Mg7Sn [Fm-3m], (001) biaxial strain, ε = +2%; SOGGA11; calculated band gap 0.00 eV
mercury(II) molybdate [P2/c]; r2SCAN; net magnetic moment μ 0.00 μB per atom
BeSO4 [I-4], (100) surface; r2SCAN; E_vac − E_VBM 9.10 eV
(11-20) PdAuNiSn2 surface [P3m1], film 4.4 angstroms in thickness; r2SCAN; E_vac − E_F 4.65 eV
majindeite (Mg2Mo3O8), substitutional niobium impurity at the molybdenum site; r2SCAN with HSE06 band edges; FWHM at room temperature of the luminescence from hole capture by a centre of charge -1 0.51 eV
Hf2IrAu3 [P4mm]; r2SCAN; C11 206 GPa; C12 198 GPa; C13 135 GPa; C33 323 GPa; C44 74.0 GPa; C66 124 GPa
MgIn2F8 [C2/m], at 300 K; r2SCAN; lattice thermal conductivity κ_L 4.6 W m⁻¹ K⁻¹; lattice contribution to thermal conductivity in the isotopically pure limit 4.6 W m⁻¹ K⁻¹; polycrystalline lattice thermal conductivity (100 nm grain size) 3.6 W m⁻¹ K⁻¹; thermal diffusivity due to phonons 1.6 mm²/s; volumetric heat capacity at constant volume 2.81 MJ/(m³ K); heat-capacity-weighted anharmonic linewidth (% of frequency) 3.6
Hf3Zr2S2Se8 [Cm], freestanding sheet, thickness 1 layer; MACE-MPA-0+D3(BJ) (machine-learned potential); energy of cleavage 0.44 J m⁻²
MoMnSb [F-43m]; r2SCAN; wavelength at the reflectance minimum 420 nm; R_min at the reflectivity dip 46 %
L-LiTa3O8, neutral oxygen monovacancy, 4e site (0.15, 0.07, 0.45), under O-rich conditions; r2SCAN; energy of formation 6.08 eV
NaScTi2O6 [R3]; PBEsol; heat of formation -3.10 eV per atom
Ca2PdPtSn4 [Amm2]; r2SCAN; Fermi-level density of states g(E_F) in the presence of SOC 0.30 per eV per atom
AgCd2GaS4 [I-42m], evaluated at temperature T = 300 K; r2SCAN; phonon frequency below which 50% of the heat is carried 25 1/cm; phonon frequency below which 90% of the heat is carried 74 1/cm
Ga2Cr4O9 [P-3c1]; r2SCAN+U; electron effective mass 3.70 m₀
Dy3CuSiS7 [P63]; r2SCAN (remark: 4f levels left out); ΔE_hull 0.0 meV per atom; crystal density 5.57 g/cm^3; vs observed: density = 5.591 g/cm³ (hexagonal, calculated from X-ray cell)
SrMgCoF6 [P-31c]; r2SCAN+U; compression modulus 75 GPa
LiZr2N3 [Immm]; r2SCAN; average QTAIM charge of Li 0.89 e; average QTAIM charge of Zr 2.33 e; average QTAIM charge of N -1.85 e
ScInSe2 [R3m], interstitial indium, in the growth environment that most promotes this defect; r2SCAN+rVV10 with HSE06 band edges; defect formation energy at mid-gap 0.18 eV
amorphous tantalum germanium tellurium oxide (Ta0.68Ge0.24Te0.08O2.34); r2SCAN with HSE06's shift (remark: a learned potential made the glass); calculated Tauc gap energy E_T 4.538 eV; refractive index n at λ = 633 nm 2.025
Au2Zn3 [I4/mmm]; r2SCAN; net magnetic moment μ 0.00 μB per atom
Sn2SeS3 [Pm], mobile electrons; r2SCAN with spin–orbit coupling; maximum S²σ/τ at room temperature 16 ×10¹⁰ W/(m K² s); maximum S²σ/τ at 600 K 44 ×10¹⁰ W/(m K² s); maximum S²σ/τ at 900 K 73 ×10¹⁰ W/(m K² s)
BaMgAu2Sn [I-4m2]; r2SCAN; Ba 5p PDOS per atom integrated over occupied states 6.0; centroid of the occupied Ba 5p PDOS (E_F = 0) -13.74 eV; Au 5d PDOS per atom integrated over occupied states 9.8; centroid of the occupied Au 5d PDOS (E_F = 0) -4.76 eV; Sn 5s PDOS per atom integrated over occupied states 1.7; centroid of the occupied Sn 5s PDOS (E_F = 0) -7.30 eV
CPN3 [P21]; r2SCAN+rVV10; V/N 8.5 Å^3/atom
Tl2CdF8 [C2/m]; r2SCAN; energy separation between the two highest valence bands 0.32 eV
cubic LaMg2(111)/cubic PrH2(111) interface; r2SCAN+rVV10; work per unit area to separate the interface into two free surfaces 1.18 J m⁻²; minimum interfacial distance 2.19 Å; work function of the film minus that of the substrate 0.25 eV
strontium lutetium oxide [Pnma], substitutional zirconium impurity at the lutetium site, Wyckoff 4c, x = 0.08, y = 0.25, z = 0.89; r2SCAN with HSE06 band edges (remark: further charges may be stable); no. of unpaired electrons for defect charge +1 0.00; no. of unpaired electrons for defect charge 0 1
KPa2O5F [P4/mmm]; r2SCAN; energy separation between the two highest valence bands 0.00 eV
YCrF7 [P21/c]; r2SCAN+U; calculated band gap 1.10 eV
amorphous Al61Li20Sr19 oxide; r2SCAN+rVV10 (remark: a learned potential made the glass; this method failed its lab check; its conductivities tend to be low); κ_AF at 100 K 0.439 W m⁻¹ K⁻¹; κ_AF at 150 K 0.649 W m⁻¹ K⁻¹; κ_AF at 200 K 0.801 W m⁻¹ K⁻¹; κ_AF at 250 K 0.911 W m⁻¹ K⁻¹; κ_AF at 400 K 1.09 W m⁻¹ K⁻¹; κ_AF at 500 K 1.15 W m⁻¹ K⁻¹
LaCu2Al [R-3m]; PBEsol; lowest Γ-point phonon frequency excluding acoustic modes (imaginary reported as negative) 103.9 1/cm
K2Pd3S4 [Fddd]; r2SCAN; V/N 23.5 Å^3/atom
Pd6Au2BP [R-3]; r2SCAN; G-modulus 39.1 GPa; Young's modulus 109 GPa; Poisson's ratio σ 0.39; crystal density 11.8 g/cm^3; bulk modulus B 165 GPa; universal elastic anisotropy index 1.6